DFT results

Cu3TaS4(110)/tetragonal BaTiO3(110), fit 2
functional: r²SCAN+rVV10 with HSE06 band edges
valence offset (film less substrate): 2.37 eV
conduction offset (film less substrate): 1.94 eV

InAs(111)A/Sb2Te3(0001)
functional: r²SCAN+rVV10 with HSE06 band edges
valence offset (film less substrate): 0.434 eV
conduction offset (film less substrate): 0.513 eV

ZnGeP2(110)/CuGaS2(110)
functional: r²SCAN+rVV10
remark: not checked against measurements
valence offset (film less substrate): -0.02 eV
conduction offset (film less substrate): 0.09 eV

Fm-3m PbF2(111) on R-3m Sb2Te2Se(0001), fit 2
functional: r²SCAN+rVV10 with HSE06 band edges
valence offset (film less substrate): -2.57 eV
conduction offset (film less substrate): 2.66 eV

AgInTe2(001)/CdZnTe2(001) [zincblende (100)], fit 4
functional: HSE06
remark: not checked against measurements
valence offset (film less substrate): 0.28 eV
conduction offset (film less substrate): -0.45 eV

Fm-3m K2S(110) on Pm-3m LaAlO3(110)
functional: r²SCAN+rVV10 with HSE06 band edges
valence offset (film less substrate): 1.34 eV
conduction offset (film less substrate): -0.17 eV

CdP2(010)/Gd2Ti2O7(100)
functional: r²SCAN+rVV10 with HSE06 band edges
remark: 4f levels left out
valence offset (film less substrate): 2.67 eV
conduction offset (film less substrate): 0.30 eV

SrBi2Ta2O9(110)/WSe2(0001)
functional: r²SCAN+rVV10 with HSE06 band edges
valence offset (film less substrate): -1.90 eV
conduction offset (film less substrate): 0.425 eV

Sb2TeSe2(0001)/InP(111)B
functional: r²SCAN+rVV10 with HSE06 band edges
valence offset (film less substrate): -0.444 eV
conduction offset (film less substrate): -1.32 eV

TmN(100)/Si(100)
functional: r²SCAN+rVV10 with HSE06 band edges
remark: 4f levels left out
valence offset (film less substrate): -0.828 eV
conduction offset (film less substrate): -1.01 eV

Ca2Ta2O7(110)/CsAu(110)
functional: r²SCAN+rVV10 with HSE06 band edges
valence offset (film less substrate): -1.59 eV
conduction offset (film less substrate): 1.05 eV

Si3Ge(112) [diamond structure (110)]/CoAl2O4(110)
functional: r²SCAN+rVV10 with HSE06 band edges
valence offset (film less substrate): 2.44 eV
conduction offset (film less substrate): -1.82 eV

cubic CdS(110)/CdSnP2(110)
functional: r²SCAN+rVV10 with HSE06 band edges
valence offset (film less substrate): -0.953 eV
conduction offset (film less substrate): -0.0421 eV

Fm-3m K2SiF6(110) on Fd-3m Ge(110)
functional: r²SCAN+rVV10 with HSE06 band edges
valence offset (film less substrate): -6.09 eV
conduction offset (film less substrate): 3.45 eV

P4/nmm SnO(001) on Fm-3m K2O(111)
functional: r²SCAN+rVV10 with HSE06 band edges
valence offset (film less substrate): 0.22 eV
conduction offset (film less substrate): -2.75 eV

Fm-3m PbS(111) on R3m InSe(0001)
functional: r²SCAN+rVV10 with HSE06 band edges
valence offset (film less substrate): 1.38 eV
conduction offset (film less substrate): 0.697 eV

HfS2(0001)/InPS4(100)
functional: r²SCAN+rVV10 with HSE06 band edges
valence offset (film less substrate): 0.63 eV
conduction offset (film less substrate): -0.99 eV

Fm-3m Ar(100) on I4/mmm Ca4Sb2O(001)
functional: r²SCAN+rVV10 with HSE06 band edges
valence offset (film less substrate): -7.41 eV
conduction offset (film less substrate): 1.64 eV

P63/mmc WS2(0001) on P42/mnm TiO2(101)
functional: r²SCAN+rVV10 with HSE06 band edges
valence offset (film less substrate): 1.98 eV
conduction offset (film less substrate): 0.109 eV

R-3c AlF3(01-12) on C2/m ZnV2O6(001)
functional: r²SCAN+rVV10 with HSE06 band edges
valence offset (film less substrate): -2.36 eV
conduction offset (film less substrate): 4.80 eV

Pnna GeAsSe(001) on Ia-3 Sc2O3(100)
functional: r²SCAN+rVV10 with HSE06 band edges
valence offset (film less substrate): 0.977 eV
conduction offset (film less substrate): -2.43 eV

P21/m TiS3(001) on I-42m Cu2CdSiTe4(110)
functional: r²SCAN+rVV10 with HSE06 band edges
valence offset (film less substrate): -0.597 eV
conduction offset (film less substrate): -0.650 eV

K2O(111)/Rb2Te(111)
functional: r²SCAN+rVV10 with HSE06 band edges
valence offset (film less substrate): 0.17 eV
conduction offset (film less substrate): 0.87 eV

La4Ti3O12(10-14)/Si(100)
functional: r²SCAN+rVV10 with HSE06 band edges
valence offset (film less substrate): -3.31 eV
conduction offset (film less substrate): 0.07 eV